PaZrAs2 in P4/nmm / DFT-r2SCAN / volume of the conventional unit cell (8 atoms): 178.9 Å³ / volume per atom: 22.36 Å³
L12 Pd3Sn in Pm-3m / LAK / volume of the conventional unit cell (4 atoms): 68.99 Å³
Mg6Pd2Al in P-3m1 / DFT-PBEsol / volume of the conventional unit cell: 160.7 Å³ / number of atoms in the cell: 9
NiPd2Cu3P6 in R-3 / PET-OMat-S (machine-learned potential) / volume of the conventional unit cell (hexagonal axes): 526.7 Å³ / number of formula units Z: 3
La2Rh4SbAs3 in P-4m2 / DFT-r2SCAN / volume of the conventional unit cell: 194.2 Å³ / number of formula units Z: 1
Cs2KRuF6 in Fm-3m / DFT-r2SCAN / volume of the conventional unit cell: 752.8 Å³ / number of formula units Z: 4
InAl3P2As2 in Cm / DFT-PBEsol / volume of the conventional unit cell: 365.0 Å³ / number of formula units Z: 2
TaO(AsO4) in P212121 / DFT-r2SCAN / volume of the conventional unit cell: 426.2 Å³ / number of formula units Z: 4 / volume per atom: 15.22 Å³
C8H12Cl4FeN6 in P-1 / r²SCAN+rVV10 / volume of the conventional unit cell: 325.2 Å³ / number of atoms in the cell: 31
NbCo2As3 in C2/m / r²SCAN+rVV10 / volume of the conventional unit cell: 360.7 Å³ / number of atoms in the cell: 24
Mg4RhNi in I422 / HSE12s / volume of the conventional unit cell: 211.3 Å³ / number of atoms in the cell: 12
Ti4Zn in I4/mmm / AM05 / volume of the conventional unit cell (Z = 2): 159.6 Å³
SrInGe in C2/m / SevenNet-0 (machine-learned potential) / volume of the conventional unit cell (Z = 4): 334.4 Å³
Ba2InP2 in Cmc21 / DFT-PBEsol / volume of the conventional unit cell: 614.7 Å³ / number of formula units Z: 4 / volume per atom: 30.73 Å³
La3Sc in P63/mmc / DFT (LDA) / volume of the conventional unit cell (8 atoms): 241.5 Å³
Ca2MoRe2O12 in C2/c / DFT-r2SCAN / volume of the conventional unit cell (68 atoms): 971.0 Å³
Mg2LaNi6Cu3 in P63/mmc / DFT-PBE / volume of the conventional unit cell (24 atoms): 338.9 Å³
BaSrTe2O8 in R-3 / DFT-r2SCAN / volume of the conventional unit cell (hexagonal axes): 613.3 Å³ / number of atoms in the cell: 36 / volume per atom: 17.04 Å³
SiGe7 in P-4m2 / DFT (LDA) / volume of the conventional unit cell: 174.5 Å³ / number of atoms in the cell: 8 / volume per atom: 21.81 Å³
SnHBr3 in P63 / MACE-MPA-0+D3(BJ) (machine-learned potential) / volume of the conventional unit cell (Z = 2): 323.5 Å³
Pt7I8Br6 in Cmce / DFT-r2SCAN / volume of the conventional unit cell (84 atoms): 2891 Å³
Ca2SnO4 in Pbca / DFT-HSE06 / volume of the conventional unit cell: 378.6 Å³ / number of formula units Z: 4 / volume per atom: 13.52 Å³
ScZr2Co in Pnma / MACE-MPA-0 (machine-learned potential) / volume of the conventional unit cell: 324.0 Å³ / number of formula units Z: 4
ZnPbAsSb in Cc / DFT-HSE06 / volume of the conventional unit cell: 477.0 Å³ / number of formula units Z: 4